{"compound": "orthorhombic MnNb₆W₅", "space_group": "Immm", "method": "r²SCAN", "net moment [μB per atom]": 0.0}
{"compound": "cubic PtTi₆Zn", "space_group": "Pm-3", "method": "r²SCAN", "net moment [μB per atom]": 0.0}
{"compound": "L12 Fe₃Ga", "system": "(001) plane strained biaxially by -1%", "method": "r²SCAN+SOC", "net moment [μB per atom]": 1.8}
{"compound": "monoclinic B₄C", "space_group": "Cm", "method": "r²SCAN", "net moment [μB per atom]": 0.0}